Simulation summary

| compound | space group | functional | remark | result |
|---|---|---|---|---|
| Y$_{8}$Ni | P$\bar{6}$2m, hexagonal | SevenNet-l3i5 (machine-learned potential) | - | unit cell volume 268.6 Å³; number of formula units Z 1 |
| Fe$_{2}$MnGa | Fm$\bar{3}$m, cubic | PET-OMATPES (a learned potential that was trained on r²SCAN), at its own relaxed structure and not DFT's | in space group I4/mmm | cell volume 206.2 Å³; number of atoms in the cell 16; volume per atom 12.89 Å³ |
| CuCl$_{9}$ | R$\bar{3}$, rhombohedral | DFT (PBE) | - | unit cell volume (hexagonal axes, Z = 3) 1076 Å³ |
| bcc elemental iron | - | SCAN | - | unit cell volume 22.82 Å³; number of atoms in the cell 2 |
| rock-salt zinc telluride | Fm$\bar{3}$m, cubic | MACE-MPA-0 (machine-learned potential) | - | volume of the unit cell (Z = 4) 191.2 Å³ |
| Hf$_{6}$AlGaN$_{2}$ | Amm2, orthorhombic | DFT (r2SCAN) | - | cell volume V 327.6 Å³; number of atoms in the cell 20 |
| RhCuAl$_{2}$ | P6$_{3}$mc, hexagonal | MACE-MPA-0 (machine-learned potential) | - | cell volume 116.4 Å³; number of atoms in the cell 8; volume per atom 14.56 Å³ |
| Ga3Al5PAs7 | Pm | DFT (PBEsol) | - | volume of the unit cell 360.2 Å³; number of formula units Z 1 |
| Cs$_{2}$FeGaS$_{4}$ | C2, monoclinic | SevenNet-l3i5 (machine-learned potential) | - | volume of the unit cell 513.1 Å³; number of formula units Z 2; volume per atom 32.07 Å³ |
| GaCrGeS$_{5}$ | P$\bar{1}$, triclinic | r²SCAN+rVV10 | - | unit cell volume (Z = 4) 662.4 Å³ |
| SrCd2Sb2 | P-3m1 | DFT (PBEsol) | - | volume of the conventional unit cell (5 atoms) 148.4 Å³ |
| Sr2Ta2O7 | Cmcm | SevenNet-l3i5+D3(BJ) (machine-learned potential) | - | unit cell volume 623.2 Å³; number of atoms in the cell 44 |
| AgCuPdSn | Pmn2$_{1}$, orthorhombic | DFT (PBEsol) | - | unit cell volume (8 atoms) 127.1 Å³; volume per atom 15.88 Å³ |
| Hf$_{2}$PdSi$_{2}$ | Immm, orthorhombic | DFT (r2SCAN) | - | unit-cell volume (Z = 2) 164.8 Å³ |
| Ti$_{3}$Te$_{5}$Se | R3, rhombohedral | rVV10 | - | volume of the conventional unit cell (hexagonal axes) 734.3 Å³; number of formula units Z 3 |
| InAl$_{4}$Sb$_{5}$ | I$\bar{4}$, tetragonal | DFT (r2SCAN) | - | conventional cell volume (20 atoms) 609.6 Å³; volume per atom 30.48 Å³ |
| molybdenum digermanide (MoGe$_{2}$) | P6$_{2}$22, hexagonal | r²SCAN0 | - | volume of the unit cell (9 atoms) 131.6 Å³; volume per atom 14.62 Å³ |
| LaBS$_{3}$ | P2$_{1}$/m, monoclinic | DFT (r2SCAN) | - | unit-cell volume (Z = 2) 219.9 Å³ |
| Tl$_{2}$HgBr$_{2}$Cl$_{2}$ | C2/m, monoclinic | r²SCAN+rVV10 | - | unit cell volume (14 atoms) 431.8 Å³; volume per atom 30.84 Å³ |
| ThSF$_{2}$ | Pmmn, orthorhombic | DFT (PBEsol) | - | volume of the conventional unit cell 126.6 Å³; number of formula units Z 2 |
| Li$_{2}$HfAs$_{2}$ | P$\bar{3}$m1, trigonal | DFT (r2SCAN) | - | unit cell volume (5 atoms) 91.75 Å³ |
| inverse spinel magnesium orthostannate | Imma, orthorhombic | r²SCAN+rVV10 | - | unit cell volume (Z = 4) 320.6 Å³ |
| W-Cr-Re-Sn compound W4Cr3ReSn4 | Amm2, No. 38 | DFT (PBEsol) | - | cell volume V (Z = 2) 410.8 Å³ |
| K2W2O7 | P21/c | r²SCANh | - | unit cell volume 318.8 Å³; number of atoms in the cell 22 |